DFT results

formula; symmetry; theory; calculated electron polaron level relative to the valence band maximum, with any spin-orbit correction to E_g [eV]
As8Hf4O27; P2_1; derived from HSE06, and from the study of self-trapping (r2SCAN, with the carrier's self-interaction removed), with any spin-orbit correction; 1.52